{"compound": "TiRh6In5", "space_group": "#65", "method": "r²SCAN", "elastic constant C11 [GPa]": 263, "elastic constant C12 [GPa]": 114, "elastic constant C13 [GPa]": 158, "elastic constant C22 [GPa]": 263, "elastic constant C23 [GPa]": 155, "elastic constant C33 [GPa]": 213}
{"compound": "ZrMn11B", "space_group": "#1", "method": "r²SCAN", "plasma frequency [eV]": 0.85, "Fermi-surface rms average of vF [×10⁵ m/s]": 1.07, "ρλ [×10⁻¹⁶ Ω m²]": 78.3, "minimum plasma frequency [eV]": 0.59, "ωp,max [eV]": 1.12, "resistivity scaling figure of merit ρλ for the best axis [×10⁻¹⁶ Ω m²]": 48.0}